Calculated properties

Sn2Hg2SeTe3 in C2/m, No. 12 / PBEsol / unit-cell volume (16 atoms): 443.4 Å³ / volume per atom: 27.71 Å³
C4Cl3CoO4Si in R3 / rVV10 / unit-cell volume (hexagonal axes): 730.1 Å³ / number of atoms in the cell: 39 / volume per atom: 18.72 Å³
rock-salt LuS in Fm-3m, No. 225 / PBE+D3(BJ) / unit-cell volume: 150.3 Å³ / number of formula units Z: 4 / volume per atom: 18.79 Å³
platinum telluride Pt3Te8 in R-3, No. 148 / r2SCAN / unit-cell volume (hexagonal axes): 865.3 Å³ / number of formula units Z: 3
lithium mercury silicide LiHg2Si2 in P4/mbm, No. 127 / rSCAN / unit-cell volume (Z = 2): 196.5 Å³
GaAl2BP4 in Pm, No. 6 / GFN1-xTB (tight binding) / unit-cell volume (Z = 1): 153.5 Å³ / volume per atom: 19.19 Å³
potassium niobium selenide KNb6Se8 in P-3, No. 147 / r2SCAN / unit-cell volume (15 atoms): 313.2 Å³
magnesium thallium indium iodide Mg2TlInI8 in Cmmm, No. 65 / SevenNet-0 (machine-learned potential) / unit-cell volume (Z = 2): 1009 Å³ / volume per atom: 42.03 Å³
B4CO4 in I-4, No. 82 / r2SCAN / unit-cell volume: 120.3 Å³ / number of atoms in the cell: 18 / volume per atom: 6.686 Å³
Na2TlCl5 in I4mm / HSE06 (remark: doubtful: two programs disagree under PBEsol) / unit-cell volume: 685.1 Å³ / number of formula units Z: 2
Tl3AsSe3 in R3m, No. 160 / LDA / unit-cell volume (hexagonal axes): 563.8 Å³ / number of formula units Z: 3
SiC in P63/mmc / rev-vdW-DF2 / unit-cell volume (4 atoms): 58.14 Å³